Simulation summary

According to HSE06, a Hf–F defect pair (Hf_Si–F_i) in α-quartz SiO2 in P3_221, #154 (remark: Hf_Si–F_i(+1) can rearrange into a lower defect; Hf_Si–F_i can rearrange into a lower defect; the host may rearrange around Hf_Si–F_i(+1); shallow levels aren't counted) has a highest stable charge of 1 e.

At the HSE06 level, a carbon divacancy (V_C–V_C) in zinc-blende SiC (remark: shallow levels aren't counted) shows a highest stable charge of 4 e and a lowest stable charge of 0 e.

According to HSE06, B vacancy in cubic BAs in F-43m (remark: shallow levels aren't counted) has a highest stable charge of 0 e and a lowest stable charge of -3 e.

At the HSE06 level, a vacancy–H defect pair (V_O–H_i) in wurtzite ZnO in P6_3mc, #186 (remark: shallow levels aren't counted) shows a highest stable charge of 3 e.

At the HSE06 level, a lanthanum–oxygen divacancy (V_La–V_O) in hexagonal La2O3 in P-3m1, #164 (remark: the host may rearrange around v_La–v_O(+2); a lower state of v_La–v_O(+2) may be missing; shallow levels aren't counted) shows a highest stable charge of 2 e.

According to HSE06, a Si–Zr defect pair (Si_Al–Zr_Al) in wurtzite AlN (remark: shallow levels aren't counted) has a highest stable charge of 2 e.

According to HSE06, a substitutional Ca impurity at the Sn site (Ca_Sn) in tetragonal rutile SnO2 (remark: the host may rearrange around Ca_Sn(+2); shallow levels aren't counted) has a highest stable charge of 2 e.

According to HSE06, a Sn–Sn defect pair (Sn_Ga–Sn_Ga) in wurtzite GaN in P6_3mc, #186 (remark: shallow levels aren't counted) has a highest stable charge of 2 e and a lowest stable charge of 1 e.

At the HSE06 level, F on O's site next to N on O's site in ZrSiO4 in I41/amd (remark: F_O–N_O(+5) may not be converged; the host may rearrange around F_O–N_O(+5); shallow levels aren't counted) shows a highest stable charge of 5 e.

According to HSE06, Mg on Zr's site next to Sr on Zr's site in monoclinic ZrO2 in P21/c (remark: the host may rearrange around Mg_Zr–Sr_Zr(0); shallow levels aren't counted) has a highest stable charge of 0 e.

According to HSE06, a F–N defect pair (F_O–N_O) in theta-Al2O3 (remark: shallow levels aren't counted) has a highest stable charge of 2 e and a lowest stable charge of -2 e.

According to HSE06, an Al–vacancy defect pair (Al_Ga–V_O) in InGaZnO4 in P2/m, #10 (ordered alloy structure) (remark: shallow levels aren't counted) has a highest stable charge of 2 e and a lowest stable charge of 0 e.

At the HSE06 level, a P–F defect pair (P_Si–F_i) in zinc-blende SiGe (ordered alloy structure) (remark: P_Si–F_i(+2) can rearrange into a lower defect; shallow levels aren't counted) shows a highest stable charge of 2 e.

According to HSE06, Ga on Hf's site next to Y on Zr's site in HfZrO4 in Pc (an ordered alloy) (remark: the host may rearrange around Ga_Hf–Y_Zr(+2); shallow levels aren't counted) has a highest stable charge of 2 e.